Simulation summary

compound  space group  case  method  remark  result
(1 0 0)-oriented tetragonal Cu3Ni4Ti surface  I4/mmm  d_slab = 9.1 Å  HSE06  -  mean density of states in a window of roughly ±0.2 eV centred on E_F 0.350 states/eV per atom
tetragonal RhK3O4  I4/mmm  -  AM05  -  mean density of states in a window of roughly ±0.2 eV centred on E_F 0.646 states/eV per atom; DOS spin polarization near E_F 98.40 %; largest single-site spin moment (m_max) 0.902 μ_B
trigonal VZrCSi  P-3m1  in the TiVCSi lattice  HSE06  -  mean density of states in a window of roughly ±0.2 eV centred on E_F 0.298 states/eV per atom
YSc2S3  P-3m1  -  HSE06  -  mean density of states in a window of roughly ±0.2 eV centred on E_F 0.451 states/eV per atom
tetragonal Zn2Ta  I4/mmm  -  PBEsol  -  mean density of states in a window of roughly ±0.2 eV centred on E_F 0.294 states/eV per atom; average electron speed at the Fermi level 6.902 10⁵ m/s; G_VRH 71.17 GPa; E_Hill 183.8 GPa; direction-averaged ω_p 5.304 eV; ħω_p,ab 6.062 eV
hexagonal ordered Ru2CS0.5Se0.5  P-6m2  -  PBEsol  -  mean density of states in a window of roughly ±0.2 eV centred on E_F 0.717 states/eV per atom
orthorhombic VTi3CN3  Pmm2  -  HSE06  -  mean density of states in a window of roughly ±0.2 eV centred on E_F 0.336 states/eV per atom
Ru3Ni2Al5  P2/m  -  LDA (VWN)  -  mean density of states in a window of roughly ±0.2 eV centred on E_F 0.224 states/eV per atom
Ti3Te4  C2/m  at 4.5 GPa  PBEsol  -  mean density of states in a window of roughly ±0.2 eV centred on E_F 0.707 states/eV per atom
(0 0 1)-oriented orthorhombic Ir6NbTi5 surface  Immm  d_slab = 12.2 Å  HISS  -  mean density of states in a window of roughly ±0.2 eV centred on E_F 0.490 states/eV per atom
(1 0 0)-oriented triclinic Au7Pd4 surface  P-1  d_slab = 9.6 Å  OFR2  -  mean density of states in a window of roughly ±0.2 eV centred on E_F 0.474 states/eV per atom
V3Mo2  R-3m  at 6 GPa  AM05  -  mean density of states in a window of roughly ±0.2 eV centred on E_F 0.830 states/eV per atom
orthorhombic CuIrHf  Cmcm  +1.6% (010) biaxial strain  r2SCAN  -  mean density of states in a window of roughly ±0.2 eV centred on E_F 0.567 states/eV per atom; strain energy 6.693 meV/atom; half-trace of the in-plane stress tensor (compression negative) 4.137 GPa
1T-niobium ditelluride  -  P = 1 GPa  HSE06+D3(BJ)  -  mean density of states in a window of roughly ±0.2 eV centred on E_F 0.484 states/eV per atom; average electron speed at the Fermi level 5.994 10⁵ m/s
Sc2SiS  R-3m  (11-20) surface, 7.4 Å film  r2SCAN  -  mean density of states in a window of roughly ±0.2 eV centred on E_F 0.368 states/eV per atom
MoCo8  I4/mmm  (001) surface, 7.0 Å film  PBEsol  doubtful  mean density of states in a window of roughly ±0.2 eV centred on E_F 1.328 states/eV per atom; DOS spin polarization near E_F -56.87 %; largest single-site spin moment (m_max) 1.624 μ_B
BaLaCu2Bi2  P-3m1  -  PBEsol  -  mean density of states in a window of roughly ±0.2 eV centred on E_F 0.540 states/eV per atom; G_VRH 30.68 GPa; E_Hill 77.68 GPa; c11 109.1 GPa; c12 40.09 GPa; c13 36.33 GPa
tetragonal VZr2Si2  P4/mbm  -  r2SCAN  -  mean density of states in a window of roughly ±0.2 eV centred on E_F 0.516 states/eV per atom
hexagonal Sc2NS  P63/mmc  -  HSE06  -  mean density of states in a window of roughly ±0.2 eV centred on E_F 0.331 states/eV per atom
(1 1 0)-oriented cubic Cu2ScMg surface  Fm-3m  d_slab = 4.5 Å  HSEsol  -  mean density of states in a window of roughly ±0.2 eV centred on E_F 0.789 states/eV per atom
cubic GaCoMn2  F-43m  +2.4% (001) biaxial strain  rSCAN  -  mean density of states in a window of roughly ±0.2 eV centred on E_F 0.267 states/eV per atom; average electron speed at the Fermi level 6.266 10⁵ m/s; DOS spin polarization near E_F 59.39 %; largest single-site spin moment (m_max) 3.618 μ_B; strain energy 3.378 meV/atom; half-trace of the in-plane stress tensor (compression negative) 2.033 GPa
rhombohedral PdBaC2O6  R-3m  -  LAK  -  mean density of states in a window of roughly ±0.2 eV centred on E_F 0.243 states/eV per atom
tetragonal ordered Ta0.5Nb1.5Se  P4mm  -3% (001) biaxial strain  HSE06+D3(BJ)  -  mean density of states in a window of roughly ±0.2 eV centred on E_F 0.365 states/eV per atom; strain energy 45.63 meV/atom; half-trace of the in-plane stress tensor (compression negative) -14.72 GPa
tetragonal Au3Ni  I4/mmm  -  vdW-DF-C09  -  mean density of states in a window of roughly ±0.2 eV centred on E_F 0.576 states/eV per atom; relative energy vs. the P4/mmm polymorph 55.30 meV/atom
trigonal NbSTe  P3m1  in the VSTe lattice  LDA  -  mean density of states in a window of roughly ±0.2 eV centred on E_F 0.877 states/eV per atom
orthorhombic ordered Ta1.5Nb0.5Rh2In  Amm2  +1.6% (010) biaxial strain, out-of-plane dimension fixed  rev-vdW-DF2  -  mean density of states in a window of roughly ±0.2 eV centred on E_F 0.758 states/eV per atom
orthorhombic ordered Mg1.5Zn0.5Cu  Cmmm  in the Mg3Au2Zn lattice  PBEsol  -  mean density of states in a window of roughly ±0.2 eV centred on E_F 0.312 states/eV per atom; direction-averaged ω_p 7.832 eV; ρ_0λ averaged over transport directions 9.516 10⁻¹⁶ Ω m²
tetragonal SnZnTi6  P4/mmm  +0.75% (001) biaxial strain  SOGGA  -  mean density of states in a window of roughly ±0.2 eV centred on E_F 1.105 states/eV per atom
orthorhombic CuAgNiCo  Pmm2  +0.5% uniaxial strain parallel to [001]  PBEsol  -  mean density of states in a window of roughly ±0.2 eV centred on E_F 1.141 states/eV per atom; average electron speed at the Fermi level 2.410 10⁵ m/s; DOS spin polarization near E_F -65.14 %; largest single-site spin moment (m_max) 1.657 μ_B; μ_orb of the most magnetic element 0.120 μ_B; strain energy 0.135 meV/atom
(0 0 1)-oriented orthorhombic ZnNi4O5 surface  Immm  d_slab = 21.9 Å  PBEsol  not the ground state; doubtful: the cells may be in different spin or electronic states, so their differences needn't come from the stated change  mean density of states in a window of roughly ±0.2 eV centred on E_F 0.544 states/eV per atom; DOS spin polarization near E_F -37.72 %; largest single-site spin moment (m_max) 1.499 μ_B
orthorhombic Sc3SeO2  Immm  -  HSE06  -  mean density of states in a window of roughly ±0.2 eV centred on E_F 0.483 states/eV per atom
monoclinic ordered CaAuGa1.5Al0.5  Cm  +2.4% uniaxial strain parallel to [100]  MS-B86bl  -  mean density of states in a window of roughly ±0.2 eV centred on E_F 0.286 states/eV per atom